DFT results

With r2SCAN, we obtain for monoclinic Au<sub>4</sub>Ba<sub>3</sub>Si<sub>4</sub> in C2/m a L* of 75, a redness (a*) of 2, a CIE b* of 14 and a CIELAB chroma C* of 14.
Calculations on monoclinic C<sub>2</sub>NZr<sub>3</sub> in C2/c with r2SCAN yield a L* of 60, a redness (a*) of -3, a CIE b* of -8 and a CIELAB chroma C* of 9.
Calculations on cubic AlAuSr in P2<sub>1</sub>3 with r2SCAN yield a L* of 81, a redness (a*) of 0.00, a CIE b* of 3 and a CIELAB chroma C* of 3.
Calculations on tetragonal As<sub>3</sub>GaLa<sub>2</sub>Pt<sub>4</sub> in P-4m2 with r2SCAN yield a L* of 73, a redness (a*) of 1, a CIE b* of 2 and a CIELAB chroma C* of 2.
With r2SCAN, we obtain for tetragonal Co<sub>2</sub>NiRh in I-4m2 a L* of 85, a redness (a*) of 0.00, a CIE b* of -1 and a CIELAB chroma C* of 1.
Calculations on rhombohedral Ni<sub>7</sub>Si<sub>2</sub>Y<sub>3</sub> in R-3m with r2SCAN yield a L* of 79, a redness (a*) of 3, a CIE b* of 9 and a CIELAB chroma C* of 10.
With r2SCAN, we obtain for cubic LaRuSn<sub>3</sub> in Pm-3n a L* of 78, a redness (a*) of 1, a CIE b* of 5 and a CIELAB chroma C* of 5.
Calculations on tetragonal GeIrNi<sub>2</sub> in P4/mmm with r2SCAN yield a L* of 83, a redness (a*) of 2, a CIE b* of 2 and a CIELAB chroma C* of 2.
With r2SCAN, we obtain for orthorhombic Nb<sub>6</sub>Pt<sub>5</sub>Rh in Immm a L* of 84, a redness (a*) of -1, a CIE b* of 5 and a CIELAB chroma C* of 5.
With r2SCAN+rVV10, we obtain for triclinic C<sub>24</sub>H<sub>12</sub>Cl<sub>4</sub>N<sub>4</sub>O<sub>2</sub>S<sub>8</sub> in P-1 a L* of 47, a redness (a*) of -2, a CIE b* of -4 and a CIELAB chroma C* of 4.
Calculations on La2RhPtZn4 in Amm2 with r2SCAN yield a L* of 77, a redness (a*) of -2, a CIE b* of -2 and a CIELAB chroma C* of 3.
With r2SCAN, we obtain for Pu2Ti2O5S2 in I4/mmm a L* of 50, a redness (a*) of -2, a CIE b* of -3 and a CIELAB chroma C* of 3.
With r2SCAN, we obtain for hexagonal B<sub>8</sub>Nb<sub>7</sub>Ru<sub>6</sub> in P6/m a L* of 82, a redness (a*) of -2 and a CIE b* of 1.
Calculations on AgBi4Te7 in P-3m1 with r2SCAN+rVV10 yield a L* of 84, a redness (a*) of 1, a CIE b* of -4 and a CIELAB chroma C* of 5.
With r2SCAN, we obtain for orthorhombic AlSn<sub>3</sub>Sr<sub>4</sub> in Pmm2 a L* of 73, a redness (a*) of -5, a CIE b* of 2 and a CIELAB chroma C* of 5.
Calculations on Th2CoC in Cmcm with r2SCAN yield a L* of 80, a redness (a*) of 1, a CIE b* of 2 and a CIELAB chroma C* of 2.